Computed values

Calculations on SrTe2 (Pnma) with r2SCAN+rVV10 shifted to the HSE06 gap yield a refractive index along the a axis at 589 nm of 4.63, an index of refraction for b-polarized light (589 nm) of 4.87 and a refractive index nc at 589 nm of 3.33. Calculations on Y6WO12 (R-3) (+3% biaxial strain in the (11-20) plane) with DFT-r2SCAN yield a static relative permittivity of 27. Calculations on NH4Sb(PO4)F·H2O (P-1) with r2SCAN with spin–orbit coupling yield a spin-orbit-induced spin splitting in the valence band of 0.00 meV, a coefficient α of the SOC-induced valence-band spin splitting of 0.00 eV Å, a conduction-band spin splitting Δc of 0.00 meV and a spin-splitting strength α in the conduction band of 0.00 eV Å. With DFT-r2SCAN, we obtain for V2MoZn (P4/mmm) a calculated band gap of 0.0 eV. Calculations on melt-quenched amorphous Zn0.42Ga0.3Sn0.14W0.14Ox with r2SCAN+rVV10 (remark: a learned potential made the glass; this method failed its lab check; its conductivities tend to be low) yield a thermal conductivity (Allen-Feldman, 100 K) of 0.406 W/m-K, a thermal conductivity (Allen-Feldman, 150 K) of 0.529 W/m-K, a thermal conductivity (Allen-Feldman, 200 K) of 0.611 W/m-K, a thermal conductivity (Allen-Feldman, 250 K) of 0.667 W/m-K, a thermal conductivity (Allen-Feldman, 400 K) of 0.756 W/m-K and a thermal conductivity (Allen-Feldman, 500 K) of 0.783 W/m-K. Calculations on CuPtSbS2 (Cmc21) with DFT-r2SCAN yield a formation energy from the elements of -0.5 eV atom⁻¹. Calculations on Ge2ClF4 (P1) with r2SCAN shifted to the HSE06 gap yield a principal refractive index at 589 nm (52° from b) of 1.67, a refractive index n at 36° from [100] (λ = 589 nm) of 1.72 and a principal refractive index at 589 nm (49° from b) of 1.74. With r2SCAN+U, we obtain for K4U3Si4O17 (C2/m) an occupation n_3p per Si atom of 0.9, an occupied Si 3p band center relative to the valence band maximum of -6.23 eV, an occupation n_2p per O atom of 4.9 and an occupied O 2p band center relative to the valence band maximum of -4.55 eV. With r2SCAN+rVV10, we obtain for Au2MoS4 (P-1) a calculated band gap of 0.3 eV. With r2SCAN+rVV10 shifted to the HSE06 gap, we obtain for Cs2RbBi2Br9 (P321) a refractive index at 589 nm (E ⊥ c) of 2.17 and a refractive index nc at 589 nm of 2.18. With r2SCAN+rVV10 with HSE06 band edges, we obtain for a lanthanum-for-mercury substitution (LaHg) in Rb2Hg3S4 (Ibam) (at (0, 0.34, 0.25), Wyckoff 8g, synthesis conditions most conducive to this defect) a charge-state +2 formation energy (EF at the VB maximum) of -0.46 eV, a charge-state +1 formation energy (EF at the VB maximum) of -0.55 eV and a charge-state -1 formation energy (EF at the VB maximum) of 4.10 eV. With DFT (LDA), we obtain for ScAs3Se6 (R3m) an electron effective mass m* of 0.16 mₑ. With DFT-HSE06, we obtain for La2Er2In2O (I4/mmm) (remark: doubtful: the average over energy may be far from the value at the Fermi level itself, and can even change the other way) a density of electronic states g(E) within roughly 0.2 eV on either side of the Fermi level of 0.348 states/eV per atom. Calculations on the (010) surface plane of Sc5CP2 (Pbam) (top layer Sc, then P) with DFT-r2SCAN yield an average surface stress (fxx + fyy)/2 (positive in tension) of 0.7 N/m. Calculations on NiPt2Zn8 (Immm) with DFT-r2SCAN yield a Bader partial charge averaged over Ni sites of -0.34 e, a Bader partial charge averaged over Pt sites of -1.14 e and a Bader partial charge averaged over Zn sites of 0.33 e. Calculations on MnTiVS4 (Cm) with DFT-r2SCAN yield a K/G of 1.64, a longitudinal sound velocity vL of 5.94 km/s, a transverse speed of sound of 3.44 km/s, a Debye-averaged speed of sound of 3.82 km/s, a Debye temperature of 437 K and a κL,min of 1.1 W/m-K. Calculations on AgMnCrCl6 (P-31c) with r2SCAN+U yield an occupation n_4d per Ag atom of 9.9, an occupied Ag 4d band center relative to the valence band maximum of -1.82 eV, an occupation n_3d per Mn atom of 5.2, an occupied Mn 3d band center relative to the valence band maximum of -3.08 eV, an occupation n_3d per Cr atom of 4.4 and an occupied Cr 3d band center relative to the valence band maximum of -2.91 eV. Calculations on the (010) surface plane of K2PbSeTe (P21/m) (film thickness 13.5 Å) with PBEsol+D3 (remark: doubtful: it includes the strain energy of another functional's geometry) yield a specific surface energy of 0.3 J/m2. Calculations on BaSc2Se4 (Cmcm) with r2SCAN+rVV10 shifted to the HSE06 gap yield a refractive index along the a axis at 589 nm of 3.08, an index of refraction for b-polarized light (589 nm) of 2.96 and a refractive index nc at 589 nm of 3.10. With HSE06+D3(BJ), we obtain for a tellurium-for-chlorine substitution (TeCl) in rhombohedral YOCl (substituted fraction x = 1/8) (remark: doubtful: differences from other cells or methods may come from unequal k-meshes, smearings or other settings) a maximum site-projected spin moment of 0.597 μB. With DFT-r2SCAN, we obtain for Mg3IrAl3Si2 (P-62m) a G-modulus of 39.8 GPa, a modulus of elasticity of 105 GPa, a ν of 0.32, a mass per unit volume of 4.36 g cm⁻³, a bulk modulus −V(∂P/∂V) of 94.4 GPa and a universal anisotropic index of 0.20. With DFT-r2SCAN, we obtain for La2Co2I (P-6m2) a formation energy from the elements of -0.6 eV atom⁻¹. Calculations on SrRh2Zn2B (P4/mmm) with DFT-r2SCAN yield a position of the reflectivity dip of 560 nm and a reflectance R(λ_dip) of 40 %. With r2SCAN with spin–orbit coupling, we obtain for conduction electrons in CuInS2 (R3m) (remark: The undoped crystal's own electrons and holes change the coefficient by 10 μV/K or more up to 10²⁰ per cm³ at 300 K, up to 10²⁰ at 600 K and up to 10²⁰ at 900 K, and the second set's often at heavier doping and lower temperature too. Those values hang on the overlap, and on giving electrons and holes the same relaxation time. r2SCAN can close a real gap. HSE06 gives these bands a gap of 0.02 eV) a Seebeck coefficient α for a doping density of 1e+18/cm³ at 300 K of -32 uV/K, a Seebeck coefficient α for a doping density of 1e+19/cm³ at 300 K of -38 uV/K, a Seebeck coefficient α for a doping density of 1e+20/cm³ at 300 K of -70 uV/K and a Seebeck coefficient α for a doping density of 1e+21/cm³ at 300 K of -19 uV/K. Calculations on the interchange of one Sr atom and one Y atom in Sr2YRuO6 (P21/c) (charge: 0) with DFT-r2SCAN yield a formation energy of a pair of neighbouring anti-site defects of 1.70 eV. Calculations on Y2PI2 (P-3m1) with r2SCAN+rVV10 yield an I quadrupolar coupling magnitude of 86.8 MHz and a highest ν_NQR(I) of 26.0 MHz. Calculations on orthorhombic BaNb2O6 (C2221) with Boltzmann equation in r2SCAN yield an off-diagonal share of the lattice thermal conductivity at 300 K from r2SCAN Boltzmann transport of 34.00 %, a max/min LTC anisotropy at 300 K (DFT-r2SCAN + BTE) of 1.29, a minimum principal component of κph(300 K) from the BTE at the r²SCAN level of 1.79 W/m-K, a mean phonon Γ/ω at 300 K (r2SCAN BTE) of 3.72 % and a r2SCAN direction-averaged lattice thermal conductivity κL at 300 K of 1.97 W/m-K. With DFT-r2SCAN, we obtain for Ti4In2BN (P-3m1) an ε2 at 3 eV excluding the intraband (Drude) term of 15 and an ε2 at 5 eV excluding the intraband (Drude) term of 9.9. With r2SCAN shifted to the HSE06 gap, we obtain for MgHfN2 (Pnma) a calculated onset–gap separation (E_onset − E_gap) of 0.55 eV, a direct optical absorption onset E_onset at 10 μm⁻¹ of 3.78 eV, a direct contribution to the absorption coefficient at 589 nm of 0.00 per μm and a theoretical maximum power conversion efficiency of a 0.5 μm thick solar cell from direct absorption of 3.6 %. With r2SCAN with HSE06 band edges, we obtain for a cobalt-for-magnesium substitution (CoMg) in MgZn7O8 (Cm) a spectral width of the emission at T = 300 K (h⁺ capture, initial q = 0) of 0.51 eV. Calculations on TiNbNi2Zn2 (P-3m1) with DFT-r2SCAN yield a lowest q = 0 optical phonon frequency ν_opt (minus sign if imaginary) of 103.5 cm-1. Calculations on PdAuF5 (P-1) with DFT-r2SCAN yield a calculated minimum direct band gap of 0.65 eV and a calculated band gap with SOC of 0.55 eV.